crystal & space group & case & method & remark & result & experimental value \\
\hline
Ti2Ge & I4/mcm, No. 140 & - & PBEsol & - & density of states within about 0.2 eV of the Fermi level 0.525 states/eV per atom & - \\
L12 CrPt3 & Pm-3m & +2.25% biaxial strain in the (110) plane & v2-sregTM & - & density of states within about 0.2 eV of the Fermi level 1.240 states/eV per atom; mean Fermi velocity 2.812 10⁵ m/s; spin polarisation near the Fermi level 51.44 %; largest spin moment on one atom 2.906 μB & unstrained CrPt3 (Pm-3m): ordered moment = 2.22 μB (for Cr, 300 K, ordered alloy) \\
TiMoS2Te2 & P3m1, No. 156 & - & rev-vdW-DF2 & - & density of states within about 0.2 eV of the Fermi level 0.384 states/eV per atom & - \\
In5N3As2 & R3m & - & PBEsol & doubtful & density of states within about 0.2 eV of the Fermi level 0.138 states/eV per atom & - \\
RhCo3Zn4 & P4/mmm & on the lattice of RhPt3Zn4 & LDA & - & density of states within about 0.2 eV of the Fermi level 1.492 states/eV per atom; spin polarisation near the Fermi level -81.40 %; largest spin moment on one atom 1.062 μB & - \\
MgZnGa & I4mm, No. 107 & - & WC & - & density of states within about 0.2 eV of the Fermi level 0.333 states/eV per atom; mean Fermi velocity 12.36 10⁵ m/s & - \\
C54-titanium disilicide & - & +2.4% strain along [001], no Poisson relaxation & LDA & - & density of states within about 0.2 eV of the Fermi level 0.396 states/eV per atom & - \\
ScTa5 & Cmmm & - & HSE03+SOC & - & density of states within about 0.2 eV of the Fermi level 1.142 states/eV per atom & - \\